Simulation summary

When orthorhombic ZnSnSbAs (I2$_1$2$_1$2$_1$) is calculated with r2SCAN+rVV10, the phonon free energy F$_{ph}$(50 K) is 25 meV atom⁻¹, the phonon free energy F$_{ph}$(100 K) is 20 meV atom⁻¹, the phonon free energy F$_{ph}$(200 K) is -4 meV atom⁻¹, the phonon free energy F$_{ph}$(298 K) is -39 meV atom⁻¹, the phonon free energy F$_{ph}$(600 K) is -190 meV atom⁻¹ and the phonon free energy F$_{ph}$(1000 K) is -450 meV atom⁻¹.

We ran DFT-r2SCAN on orthorhombic FeCo$_5$Ga$_6$ (Immm) and found that its formation enthalpy is -0.14 eV/atom.

We ran r2SCAN shifted to the HSE06 gap on cubic PdHfF$_6$ (Fm-3m) and found that its refractive index n (λ → ∞) is 1.48, its optical permittivity ε$_{opt}$ is 2.20, its real refractive index (589 nm) is 1.50, its ν$_d$ is 38, its direct-transition absorption onset at α = 1 × 10⁴ cm⁻¹ is 4.64 eV and its calculated absorption onset energy minus bandgap is 0.00 eV.

When cubic BaHfIrAl (F-43m) is calculated with HSE03, the V/N is 20.2 Å^3/atom.

We ran DFT-r2SCAN on the Ag-H pair (Ag$_{Cd}$–H$_{i}$) in zinc-blende CdTe (F-43m) and found that its pair binding energy (energy released on pairing) for (Ag$_{Cd}$–H$_{i}$)$^{×}$ from Ag$_{Cd}$′ + H$_{i}^{•}$ is 0.71 eV.

When monoclinic SrPdO$_3$ (C2/m) is calculated with DFT-r2SCAN (remark: doubtful), the electron band mass is 1.44 m_e.

When the N-P pair (N$_{O}$–P$_{Si}$) in zircon (ZrSiO$_4$) is calculated with DFT-r2SCAN (remark: N_O–P_Si(+5) may not be converged; the host may rearrange around N_O–P_Si(+3); the host may rearrange around N_O–P_Si(+5)), the (5+/3+) transition level above the valence band is -0.32 eV.

We ran r2SCAN linear response on trigonal BaRu$_2$O$_6$ (P-31m) (transition: Néel) and found that its T_N^MFA (linear response) is 922 K, its θ$_{CW}$ (linear response) is -927 K, its energy width of the spin-wave dispersion from a linear-response (LR) calculation is 202 meV and its magnon velocity from linear response is 71.4 km/s.

When hole transport in monoclinic Ca$_3$P$_2$ (C2/m) is calculated with HSE06+SOC, the Seebeck coefficient at 900 K and a carrier concentration of 1e+18 cm⁻³ is 730 uV/K, the Seebeck coefficient at 900 K and a carrier concentration of 1e+19 cm⁻³ is 531 uV/K, the Seebeck coefficient at 900 K and a carrier concentration of 1e+20 cm⁻³ is 334 uV/K and the Seebeck coefficient at 900 K and a carrier concentration of 1e+21 cm⁻³ is 148 uV/K.

When orthorhombic SrFe$_2$AsN (Cmcm) is calculated with DFT-r2SCAN, the ⟨V$_{Bader}$⟩(Sr) is 16.1 Å3, the ⟨V$_{Bader}$⟩(Fe) is 12.6 Å3, the ⟨V$_{Bader}$⟩(As) is 22.2 Å3 and the ⟨V$_{Bader}$⟩(N) is 14.4 Å3.

When orthorhombic Cr$_2$Ir$_3$B$_5$ (Imm2) is calculated with DFT-r2SCAN, the principal EFG component V$_{zz}$ at the Cr site is -1.31 ×10²¹ V/m², the η$_Q$(Cr) is 0.60, the absolute value of eQV_zz/h at the chromium nucleus is 4.75 MHz and the Cr NQR frequency ν$_{NQR}$ (highest line) is 2.51 MHz.

We ran DFT-r2SCAN on monoclinic Sc$_2$Nb (C2/m) and found that its formation enthalpy is 0.08 eV/atom.

We ran DFT-r2SCAN on NaSr3RhO6 (R-3c) and found that its one-dimensional rms displacement of Na atoms at 0 K is 0.059 Å, its one-dimensional rms displacement of Sr atoms at 0 K is 0.039 Å, its one-dimensional rms displacement of Rh atoms at 0 K is 0.030 Å and its one-dimensional rms displacement of O atoms at 0 K is 0.058 Å.

We ran r2SCAN with HSE06 band edges on Ru on Zr's site in ZrO2 (P42/nmc) (remark: further charges may be stable) and found that its zero-phonon energy for hole capture at a centre of charge -1 is 3.17 eV, its lattice relaxation energy for hole capture by the -1 charge state is 1.12 eV, its average phonon energy for hole capture in charge state -1 is 63 meV, its lower-bound Huang-Rhys factor for capture of a hole by the defect with charge -1 is 17.6, its classical hole capture barrier (q = -1) is 0.94 eV and its peak emission energy E$_{em}$ for hole capture at charge -1 (if radiative) is 2.05 eV.

When double perovskite Ba$_2$HoSbO$_6$ is calculated with DFT-r2SCAN, the O NQR frequency ν$_{NQR}$ (highest line) is 1.22 MHz.

We ran r2SCAN+rVV10 on the B2 TiTc(100)/bcc W(100) interface, coincidence cell 4 and found that its separation work is 9.38 J/m^2, its shortest interatomic distance across the interface is 2.67 Å and its ΔΦ (TiTc relative to W) is -0.135 eV.

We ran DFT-r2SCAN on hexagonal ScMn$_6$Ge$_6$ (P6/mmm) and found that its net magnetic moment μ is 0.00 Bohr magnetons per atom.

We ran DFT-r2SCAN on the monoclinic HfTi$_3$N (31-2) surface (C2/m) and found that its E$_{surf}$ is 2.06 J/m^2.

When an O vacancy in triclinic Rb$_2$In$_2$(Te$_4$O$_{10}$)(TeO$_3$)$_2$ (P-1) (2i site, fractional coordinates 0.27, 0.89, 0.15, growth regime where this defect forms most readily) is calculated with r2SCAN with HSE06 band edges (remark: further charges may be stable), the formation energy at the VBM for charge state +2 is -2.54 eV, the formation energy at the VBM for charge state +1 is -0.66 eV and the formation energy at the VBM for charge state 0 is 1.56 eV.

We ran BEEF-vdW on a neutral O vacancy (site 2 of 2) in TiBiAl2O6 (R3) (40-atom cell, from the pure elements) (remark: doubtful: it includes the strain energy of another functional's geometry) and found that its formation energy E$_f$ is 5.11 eV.

We ran r2SCAN with HSE06 band edges on an Er-on-Nd antisite in monoclinic NdEr$_3$S$_6$ (P2$_1$/m) (under the most favorable growth conditions for the defect) and found that its formation energy at the VBM for charge state +2 is 0.20 eV, its formation energy at the VBM for charge state +1 is 0.58 eV and its formation energy at the VBM for charge state 0 is 0.27 eV.

We ran DFT-r2SCAN on orthorhombic BaMgTe$_2$ (Cmcm) and found that its lowest optical phonon frequency at Γ (imaginary shown as negative) is -34.96 cm-1.

We ran DFT-r2SCAN on orthorhombic Fe$_5$Sn (Cmmm) and found that its unscreened plasma frequency is 5.53 eV, its Fermi velocity v$_F$ (rms) is 4.69 ×10⁵ m/s, its product of resistivity and mean free path is 10.3 ×10⁻¹⁶ Ω m², its min. plasma freq. is 5.49 eV, its maximum plasma frequency is 5.58 eV and its resistivity × MFP along the best axis is 9.80 ×10⁻¹⁶ Ω m².

When hexagonal PbAs$_2$O$_6$ (P6$_3$/mcm) is calculated with DFT-r2SCAN, the principal EFG component V$_{zz}$ at the Pb site is -17.1 ×10²¹ V/m², the η$_Q$(Pb) is 0.00, the principal EFG component V$_{zz}$ at the As site is 1.28 ×10²¹ V/m², the η$_Q$(As) is 0.00, the absolute value of eQV_zz/h at the arsenic nucleus is 9.66 MHz and the As NQR frequency ν$_{NQR}$ (highest line) is 4.83 MHz.